DFT-r2SCAN predicts that Fe5Ga2Si (space group Pmmn) has a volume of the conventional unit cell of 193.9 Å³ and a number of atoms in the cell of 16.

r2SCAN+SOC gives Ba2CuAu (space group P63/mmc) a volume of the conventional unit cell (Z = 2) of 305.4 Å³.

B3LYP predicts that dinickel orthosilicate spinel has a volume of the conventional unit cell of 534.2 Å³, a number of formula units Z of 8 and a volume per atom of 9.540 Å³.

DFT-PBEsol predicts that ordered Hf0.5Zr0.5C (space group R-3m, rhombohedral) has a volume of the conventional unit cell (hexagonal axes, 12 atoms) of 149.8 Å³ and a volume per atom of 12.49 Å³.

DFT-r2SCAN gives Pd2Au8InSn (space group P-1) a volume of the conventional unit cell (Z = 1) of 213.0 Å³.

DFT-PBEsol predicts that Mn3Cr2Fe3Co3Si5 (space group R3m, rhombohedral) (remark: doubtful) has a volume of the conventional unit cell (hexagonal axes, Z = 3) of 513.1 Å³.

DFT-PBEsol gives Sn4S5 (space group I4/m) a volume of the conventional unit cell of 428.7 Å³, a number of formula units Z of 2 and a volume per atom of 23.82 Å³.

PET-OMAD-S (machine-learned potential) predicts that chalcopyrite zinc germanium diarsenide (space group I-42d, tetragonal) has a volume of the conventional unit cell of 358.9 Å³, a number of atoms in the cell of 16 and a volume per atom of 22.43 Å³.

r2SCAN+rVV10 predicts that NaTl2F3 (space group Immm, orthorhombic) has a volume of the conventional unit cell of 211.8 Å³ and a number of atoms in the cell of 12.

r2SCAN+rVV10 gives PbTi(BO3)2 (space group R-3) a volume of the conventional unit cell (hexagonal axes, 30 atoms) of 338.1 Å³.

DFT-HSE06 predicts that Zn2GeSiSb3P (space group P1, triclinic) has a volume of the conventional unit cell of 205.6 Å³, a number of formula units Z of 1 and a volume per atom of 25.71 Å³.

DFT-r2SCAN gives Mg3Ag (space group P63cm, hexagonal) a volume of the conventional unit cell of 495.1 Å³ and a number of atoms in the cell of 24.

r2SCAN+rVV10 gives IrNi4 (space group I4/mmm, tetragonal) (remark: doubtful) a volume of the conventional unit cell of 113.5 Å³, a number of formula units Z of 2 and a volume per atom of 11.35 Å³.

r2SCAN+rVV10 predicts that Cs2Sc2Sb2S (space group I4/mmm) has a volume of the conventional unit cell of 468.2 Å³, a number of formula units Z of 2 and a volume per atom of 33.44 Å³.

DFT-PBEsol gives TaHfInC (space group P-6m2, hexagonal) a volume of the conventional unit cell (8 atoms) of 128.5 Å³ and a volume per atom of 16.06 Å³.

DFT (LDA) predicts that Ba2HgTe2F2 (space group P-4m2) has a volume of the conventional unit cell of 185.0 Å³, a number of atoms in the cell of 7 and a volume per atom of 26.43 Å³.

DFT-PBEsol predicts that ilmenite-type lithium metatantalate (space group R-3, rhombohedral) has a volume of the conventional unit cell (hexagonal axes) of 333.1 Å³ and a number of atoms in the cell of 30.

PET-OMATPES (a learned potential that was trained on r2SCAN), at its own relaxed structure and not DFT's gives MgB4 (magnesium tetraboride) (space group Pnma, orthorhombic) a volume of the conventional unit cell (20 atoms) of 177.8 Å³.

DFT-r2SCAN gives TaMo2GeSi5 (space group Cm) a volume of the conventional unit cell (Z = 2) of 252.5 Å³ and a volume per atom of 14.03 Å³.

DFT-r2SCAN gives In2GaAl3Sb6 (space group P3m1, trigonal) a volume of the conventional unit cell of 374.4 Å³ and a number of formula units Z of 1.

SevenNet-0+D3(BJ) (machine-learned potential) predicts that ScGe2TaO8 (space group I-4m2, tetragonal) has a volume of the conventional unit cell of 273.0 Å³, a number of atoms in the cell of 24 and a volume per atom of 11.38 Å³.

DFT-PBEsol gives LaNi2Zn (space group P63/mmc, hexagonal) a volume of the conventional unit cell (Z = 6) of 377.6 Å³.

DFT-PBEsol gives MoNi7 (space group Fm-3m, cubic) a volume of the conventional unit cell of 351.4 Å³ and a number of formula units Z of 4.

DFT-PBEsol predicts that MgGeAs2 (magnesium germanium diarsenide) (space group I-42d, tetragonal) has a volume of the conventional unit cell (16 atoms) of 393.6 Å³ and a volume per atom of 24.60 Å³.

DFT-r2SCAN gives LaAgBiSb (space group P4/nmm, tetragonal) a volume of the conventional unit cell (Z = 2) of 222.7 Å³ and a volume per atom of 27.84 Å³.

PET-OMAD-S (machine-learned potential) gives Ga6Sb3Se2S (space group C2/m, monoclinic) a volume of the conventional unit cell of 508.0 Å³, a number of atoms in the cell of 24 and a volume per atom of 21.17 Å³.

DFT-PBEsol gives PbSbS2Br (space group C2/m, monoclinic) a volume of the conventional unit cell of 551.6 Å³ and a number of formula units Z of 4.

DFT-r2SCAN predicts that η2-AlCu (space group C2/m) has a volume of the conventional unit cell of 273.4 Å³ and a number of formula units Z of 10.

DFT-r2SCAN predicts that In4Ga2Bi3 (space group R-3m, rhombohedral) has a volume of the conventional unit cell (hexagonal axes, 27 atoms) of 745.7 Å³.

PBE+D3 predicts that RbAg2SbS4 (space group P3221, trigonal) has a volume of the conventional unit cell of 628.3 Å³ and a number of formula units Z of 3.

HSE06+D3(BJ) predicts that SnPt3S4Se2Te2 (space group P1) has a volume of the conventional unit cell (Z = 1) of 242.8 Å³ and a volume per atom of 20.23 Å³.

rev-vdW-DF2 predicts that In2Ga4Te3S3 (space group Cm, monoclinic) has a volume of the conventional unit cell (Z = 2) of 651.4 Å³.